monoclinic CaDyTiNbO4N2 (space group Pc) by Meep, on r²SCAN with the gap of HSE06 → 193 nm extinction ratio as a wire-grid polarizer 39.8 dB, 193 nm transmittance as a wire-grid polarizer 27 %